DFT-r2SCAN predicts that MnFeO3 (#146) has an atomic volume of 10.0 Å^3/atom.

an optimally tuned hybrid (PBE-based) predicts that Sc3AlO6 (R-3) has an offset of the lowest direct gap above the band gap, calculated with the optimally tuned hybrid of 0.04 eV, a tuned amount of Fock exchange in the short range of 28.4 % and a second central moment of the Wannier function used in the tuning procedure of 1.03 Å².

DFT-r2SCAN predicts that PdTe5 (#10) has a unit-cell parameter a of 5.199 Å, a lattice parameter b of 4.159 Å, a unit cell dimension c of 8.208 Å, a crystallographic density Dx of 6.964 g/cm³, a mean NN distance of 2.787 Å and a conventional-cell β of 90.01 deg.

DFT-HSE06 predicts that Sr2RhN (P4/mmm) has a calculated electronic band gap of 0.00 eV.

DFT-r2SCAN gives the (105) surface plane of Y5AsS4 (#71) a surface energy γ of 0.70 J m⁻².

r²SCAN+rVV10 predicts that Cs3Hg2SnBr9 (#164) has an ε2^inter(0.5 eV) of 0.00, an ε2^inter(0.75 eV) of 0.02, an ε2^inter(1 eV) of 5.7, an ε2^inter(1.25 eV) of 16, an ε2^inter(1.5 eV) of 4.2 and an ε2^inter(2 eV) of 1.2.

r²SCAN+U predicts that KCuMg3V3O12 (#15) has a maximum on-site magnetic moment of 0.64 Bohr magnetons, a μ_0M_s of 0.00 T and an energy change from FM to the most stable non-FM ordering of -1 meV per magnetic atom.

r²SCAN+rVV10 gives K2NaIrBr6 (#148) an E above hull of 38 meV atom⁻¹, an atomization energy per atom of 3.21 eV per atom, a crystallographic density Dx of 4.44 g/cm³ and a heat of formation with spin-orbit effects included of -1.267 eV per atom.

DFT-r2SCAN gives the 121Sb Mössbauer spectrum of Au4GaSb (#2) an isomer shift at Sb nuclei (InSb standard) of -2.76 mm/s, a signed quadrupole coupling constant (QCC) of Sb of 2.48 mm/s, a main component Vzz of the EFG tensor at Sb of -5.65 ×10²¹ V/m² and an EFG asymmetry (Sb) of 0.43.

DFT (LDA) gives TlHI2 (#15) an atomic volume of 33.3 Å^3/atom.

In the lab, KCoO2 (P4/nmm) shows a density of 3.65 g/cm³ (tetragonal, powder, directly measured, not X-ray density). r²SCAN+U predicts that KCoO2 (P4/nmm) has an E above hull of 0.0 meV atom⁻¹ and a crystallographic density Dx of 3.78 g/cm³.

r²SCAN shifted to the HSE06 gap gives Ba2TiO4 (#14) an energy at which direct absorption first reaches 1 per micrometre of 5.93 eV, a calculated absorption threshold measured from the band-gap energy of 0.19 eV, an energy at which direct absorption first reaches 10 per micrometre of 6.27 eV, a direct-transition absorption coefficient α(589 nm) of 0.00 per μm and a theoretical maximum power conversion efficiency of a 0.5 μm thick solar cell from direct absorption of 0.0 %.

DFT-r2SCAN predicts that Sr2LuRhO6 (#14) has a DOS at the Fermi level of 0.36 per eV per atom.

DFT-r2SCAN gives VRh4Ga3 (#123) a 3d-projected local density of states at the Fermi level per eV per vanadium atom of 0.87, a 4d-projected local density of states at the Fermi level per eV per rhodium atom of 0.34, a 4s-projected local density of states at the Fermi level per eV per gallium atom of 0.014 and a 4p-projected local density of states at the Fermi level per eV per gallium atom of 0.12.

r²SCAN+rVV10 gives amorphous C58H42 at 1.526 g/cm³ (remark: a learned potential made the glass) a specific heat capacity in the harmonic approximation at 100 K of 0.312 kJ/(kg K), a specific heat capacity in the harmonic approximation at 150 K of 0.498 kJ/(kg K), a specific heat capacity in the harmonic approximation at 200 K of 0.684 kJ/(kg K), a specific heat capacity in the harmonic approximation at 250 K of 0.874 kJ/(kg K), a specific heat capacity in the harmonic approximation at 300 K of 1.06 kJ/(kg K) and a specific heat capacity in the harmonic approximation at 400 K of 1.42 kJ/(kg K).

DFT-r2SCAN predicts that La3Rh2PtIn3 (#189) has an ε2^inter(3 eV) of 13 and an ε2^inter(5 eV) of 8.3.